Calculated properties

Ba2ZrGeO6 in P4/mmm, P4/mmm order with 67% unlike pairs by rigid-ion Morse (force field) => energy relative to the Fm-3m ordering 13.41 meV/atom